r2SCAN gives orthorhombic ZrZn2Ge2 in No. 63 a mean ε2 of the transitions between bands from 800 to 2500 nm of 41.7, a mean absorption of a small sphere in water from 700 to 1350 nm of 3.3 μm² per μm³ and a mean absorption of a small sphere in water from 400 to 700 nm of 9.7 μm² per μm³.
r2SCAN gives hexagonal Nb3NiAl3Ge2 in No. 189 a field gradient Vzz (Ge) of -4.09 ×10²¹ V/m², a field gradient's asymmetry (Ge) of 0.00, a quadrupole coupling size (Ge) of 19.4 MHz and a highest NQR line (Ge) of 3.23 MHz.
HSE06 predicts that Hf on Sc's site in amorphous Sc2O3 (mean over sites) (remark: this method failed its lab check; a learned potential made the glass) has a transition level above valence band (+1/0) of 4.95 eV, a transition level below conduction band (+1/0) of 0.53 eV, a transition level above valence band (0/-1) of 4.81 eV and a transition level below conduction band (0/-1) of 0.67 eV.
r2SCAN+U predicts that ZnCoCm2O6 in R-3 has a field gradient Vzz (Zn) of 1.47 ×10²¹ V/m², a field gradient's asymmetry (Zn) of 0.00, a quadrupole coupling size (Zn) of 4.34 MHz, a highest NQR line (Zn) of 1.30 MHz, a field gradient Vzz (Co) of 13.9 ×10²¹ V/m² and a field gradient's asymmetry (Co) of 0.00.
PET-MAD-S 1.6 (machine-learned potential) predicts that trigonal V3Mo3Al2C4 in No. 156 has a lowest optical phonon at the zone centre (negative if imaginary) of 66.48 cm⁻¹.
r2SCAN+rVV10 gives trigonal BaCaAg2As2 in No. 164 a rms displacement at 298 K (As, c) of 0.134 Å and a rms displacement at 298 K (As, perpendicular to c) of 0.086 Å.
PBEsol gives Sn3Ge5 in P-43m a density of states within about 0.2 eV of the Fermi level of 0.059 states/eV per atom.
HSE06 predicts that the Va_{In}-Li_{Zn} associate in monoclinic InGaZnO4 in No. 10 (ordered arrangement of the alloy atoms) (remark: Li_Zn–v_In(+1) can rearrange into a lower defect; the host may rearrange around Li_Zn–v_In(+1); a lower state of Li_Zn–v_In(+1) may be missing; Li_Zn–v_In can rearrange into a lower defect; shallow levels aren't counted) has a highest stable charge of 1 e.
r2SCAN predicts that Nb4Mo3Ir in Pmmm has a lowest optical phonon at the zone centre (negative if imaginary) of 95.10 cm⁻¹.
r2SCAN gives orthorhombic YMg4Pd in No. 51 an interband ε2 (3 eV) of 7.0 and an interband ε2 (5 eV) of 4.0.
r2SCAN gives δ-U2Ti a unscreened plasma energy of free electrons of 3.91 eV, a least unscreened plasma energy over polarisations of 3.53 eV, a lowest plasmon of 12.38 eV, a plasmonic quality −ε1/ε2 at 633 nm of 0.09, a sunlight absorbed by an opaque piece of 30 % and a daylight through a 10 nm film of 8 %.
r2SCAN+rVV10 predicts that rhombohedral KPuSe2 in No. 166 has a nearest neighbours (Pu–Se) of 2.94 Å and a nearest neighbours (K–Se) of 3.30 Å.